AgCu2Pd4H3 [I4mm, tetragonal] by PBEsol with the coupling to phonons => Sommerfeld coefficient 6.74 mJ/(mol K²)